{"compound": "hexagonal close-packed Y", "system": "(11-20)-plane biaxial strain: -0.75%", "method": "GGA-PBEsol", "out-of-plane strain normal to (11-20) [%]": 0.492}
{"compound": "O1-LiTiS2", "system": "(11-20)-plane biaxial strain: +0.8%", "method": "GGA-PBEsol", "out-of-plane strain normal to (11-20) [%]": -0.338}